1. Gd3IrRh2Sn3 in P-62m: r2SCAN meta-GGA density 10.55 g/cc, signed distance to the hull of all other phases (positive above) 3 meV per atom, cohesive energy of the solid 5.32 eV atom⁻¹, density of states at the Fermi level 0.53 per eV per atom
2. NiAs-type BaO: the Bethe-Salpeter equation (on r²SCAN's bands) S_1 exciton binding energy (BSE) 0.371 eV, energy of the first bright exciton relative to the lowest singlet exciton 25 meV, total oscillator strength density of the lowest-lying bright exciton 0.67 per nm³, polarization-maximized oscillator strength of the lowest bright excitonic transition 2.0 per nm³, exciton singlet–triplet splitting 17.5 meV; vs expt.: BaO (Fm-3m): exciton binding energy = 56 meV
3. F6Hg3Sn in Pbca, non-spin-polarized: r2SCAN meta-GGA ΔH_f -1.90 eV atom⁻¹
4. Au2S in Pn-3m, biaxial ε_∥ = +2%, (001) plane: DFT (PBEsol) computed direct band gap 1.644 eV
5. Sc2InN3 in I4/mmm, -2.4% uniaxial strain along [001]: DFT (PBEsol) Hill shear modulus 135.8 GPa, Young's modulus (Voigt–Reuss–Hill average) 334.9 GPa, elastic modulus C11 382.9 GPa, elastic modulus C12 78.81 GPa, elastic modulus C13 137.1 GPa
6. Ni2CrO5 in I41/amd: r²SCAN+U density 4.47 g/cc, signed distance to the hull of all other phases (positive above) 73 meV per atom
7. hexagonal WC in P-6m2, +3% biaxial strain in the (0001) plane, other dimensions held: DFT (PBE) frequency of the lowest Γ-point optical mode (negative values denote imaginary frequencies) 507.7 cm-1
8. Cu2FeMnS4 in I-42m: r2SCAN meta-GGA density of states at the Fermi level 0.321 per eV per atom